DFT results

HSE06@PBE predicts that calcium tungstate in #88 has a computed direct band gap of 5.861 eV.

mBJ gives ScInN2 in #115 a computed direct band gap of 2.965 eV.

HSE06@PBE predicts that zincblende cadmium sulphide has a computed direct band gap of 2.026 eV. In experiments on CdS (F-43m), the band gap is 2.4 eV (sphalerite).

PBE0 predicts that Si2SnGe in #157 (-3% (0001) biaxial strain) (remark: doubtful: the step to a band edge, which was taken from another method's bands, may not hold here) has a computed direct band gap of 1.715 eV.

PBE0@PBE predicts that K4CdP2 in #166 has a computed direct band gap of 2.215 eV.

HSEsol gives Cd3ZnS3Se in #160 a computed direct band gap of 2.065 eV.

HSE06 gives zincblende beryllium sulfide (ε_[111] = +2.4%, uniaxial) a computed direct band gap of 6.440 eV.

PBE+D2 predicts that antifluorite Li2S in Fm-3m has a computed direct band gap of 4.253 eV.